DFT results

Q: What does r²SCAN+rVV10 give for monoclinic CuLaSe2 (P2/m)?
A: The mean Bader atomic volume of lanthanum is 21.5 Å^3, the mean Bader atomic volume of copper is 15.2 Å^3 and the mean Bader atomic volume of selenium is 32.4 Å^3.

Q: What does r²SCAN give for tetragonal Pt2ThSi2 (P4/nmm)?
A: The mean Bader atomic volume of thorium is 20.8 Å^3, the mean Bader atomic volume of platinum is 22.5 Å^3 and the mean Bader atomic volume of silicon is 11.9 Å^3.

Q: What does r²SCAN+rVV10 give for C2H10AlN (P21/c)?
A: The mean Bader atomic volume of nitrogen is 11.4 Å^3, the mean Bader atomic volume of hydrogen is 9.0 Å^3, the mean Bader atomic volume of aluminum is 5.2 Å^3 and the mean Bader atomic volume of carbon is 9.4 Å^3.

Q: What does r²SCAN give for cubic Rh6Y2BC (Fm-3m)?
A: The mean Bader atomic volume of yttrium is 13.2 Å^3, the mean Bader atomic volume of rhodium is 17.2 Å^3, the mean Bader atomic volume of boron is 6.9 Å^3 and the mean Bader atomic volume of carbon is 7.5 Å^3.

Q: What does r²SCAN give for orthorhombic AlW3 (Cmcm)?
A: The mean Bader atomic volume of tungsten is 18.3 Å^3 and the mean Bader atomic volume of aluminum is 7.4 Å^3.

Q: What does r²SCAN give for monoclinic Sn2Co2Ca2C (C2/m)?
A: The mean Bader atomic volume of calcium is 14.1 Å^3, the mean Bader atomic volume of cobalt is 16.7 Å^3, the mean Bader atomic volume of tin is 29.7 Å^3 and the mean Bader atomic volume of carbon is 15.1 Å^3.

Task: estimate the r²SCAN+rVV10 result for monoclinic NpSr2Rb3Se6 (C2/m).
Answer: mean Bader atomic volume of rubidium 29.2 Å^3, mean Bader atomic volume of strontium 19.7 Å^3, mean Bader atomic volume of neptunium 19.9 Å^3 and mean Bader atomic volume of selenium 41.0 Å^3

Task: estimate the r²SCAN result for cubic Cu4RhSc (F-43m).
Answer: mean Bader atomic volume of scandium 10.2 Å^3, mean Bader atomic volume of rhodium 19.2 Å^3 and mean Bader atomic volume of copper 12.4 Å^3

Q: What does r²SCAN give for SrNi4Sb12 (Im-3)?
A: The mean Bader atomic volume of strontium is 19.4 Å^3, the mean Bader atomic volume of nickel is 14.2 Å^3 and the mean Bader atomic volume of antimony is 27.1 Å^3.

Task: estimate the r²SCAN result for hexagonal DyH3.
Answer: mean Bader atomic volume of dysprosium 14.7 Å^3 and mean Bader atomic volume of hydrogen 7.7 Å^3

Task: estimate the r²SCAN result for tetragonal Pt4SeS3 (P-4m2).
Answer: mean Bader atomic volume of platinum 21.1 Å^3, mean Bader atomic volume of selenium 19.4 Å^3 and mean Bader atomic volume of sulfur 17.0 Å^3

Task: estimate the r²SCAN+rVV10 result for monoclinic In2Tl3KI6 (C2/m).
Answer: mean Bader atomic volume of potassium 22.4 Å^3, mean Bader atomic volume of thallium 33.9 Å^3, mean Bader atomic volume of indium 32.5 Å^3 and mean Bader atomic volume of iodine 52.1 Å^3

Task: estimate the r²SCAN result for orthorhombic Ga3Zr2Mg3 (Pmmm).
Answer: mean Bader atomic volume of magnesium 8.4 Å^3, mean Bader atomic volume of zirconium 20.6 Å^3 and mean Bader atomic volume of gallium 27.5 Å^3

Q: What does r²SCAN give for rhombohedral ZnAu2NiSc4 (R-3m)?
A: The mean Bader atomic volume of scandium is 11.3 Å^3, the mean Bader atomic volume of nickel is 22.1 Å^3, the mean Bader atomic volume of gold is 29.2 Å^3 and the mean Bader atomic volume of zinc is 20.7 Å^3.

Q: What does r²SCAN give for rhombohedral Al3VSc2 (R-3m)?
A: The mean Bader atomic volume of scandium is 12.8 Å^3, the mean Bader atomic volume of vanadium is 18.1 Å^3 and the mean Bader atomic volume of aluminum is 21.8 Å^3.

Q: What does r²SCAN give for rhombohedral Ru4Zr3Sc (R-3m)?
A: The mean Bader atomic volume of scandium is 10.0 Å^3, the mean Bader atomic volume of zirconium is 13.0 Å^3 and the mean Bader atomic volume of ruthenium is 21.9 Å^3.

Task: estimate the r²SCAN+rVV10 result for monoclinic Ba2GePo2S2 (P2_1/m).
Answer: mean Bader atomic volume of barium 27.7 Å^3, mean Bader atomic volume of germanium 17.1 Å^3, mean Bader atomic volume of polonium 48.5 Å^3 and mean Bader atomic volume of sulfur 29.8 Å^3

Q: What does r²SCAN+rVV10 give for triclinic C12H16N2O5 (P-1)?
A: The mean Bader atomic volume of carbon is 8.1 Å^3, the mean Bader atomic volume of hydrogen is 5.2 Å^3, the mean Bader atomic volume of oxygen is 16.9 Å^3 and the mean Bader atomic volume of nitrogen is 15.2 Å^3.

Q: What does r²SCAN+rVV10 give for HgCl2 (Pnma)?
A: The mean Bader atomic volume of mercury is 23.2 Å^3 and the mean Bader atomic volume of chlorine is 28.0 Å^3.

Q: What does r²SCAN give for orthorhombic Rh2MnZr3 (Cmmm)?
A: The mean Bader atomic volume of zirconium is 14.5 Å^3, the mean Bader atomic volume of manganese is 18.0 Å^3 and the mean Bader atomic volume of rhodium is 22.8 Å^3.

Task: estimate the r²SCAN result for triclinic BaSbF7 (P-1).
Answer: mean Bader atomic volume of barium 24.4 Å^3, mean Bader atomic volume of antimony 8.1 Å^3 and mean Bader atomic volume of fluorine 14.4 Å^3

Q: What does r²SCAN give for tetragonal V5B2As (I4/mcm)?
A: The mean Bader atomic volume of vanadium is 10.1 Å^3, the mean Bader atomic volume of boron is 10.5 Å^3 and the mean Bader atomic volume of arsenic is 18.3 Å^3.

Task: estimate the r²SCAN result for Bi2CuAlS5 (Cmc21).
Answer: mean Bader atomic volume of bismuth 23.6 Å^3, mean Bader atomic volume of copper 15.1 Å^3, mean Bader atomic volume of aluminum 5.1 Å^3 and mean Bader atomic volume of sulfur 26.2 Å^3

Q: What does r²SCAN+U give for trigonal PuScKCl6 (P-31c)?
A: The mean Bader atomic volume of potassium is 22.4 Å^3, the mean Bader atomic volume of scandium is 10.1 Å^3, the mean Bader atomic volume of plutonium is 23.7 Å^3 and the mean Bader atomic volume of chlorine is 35.5 Å^3.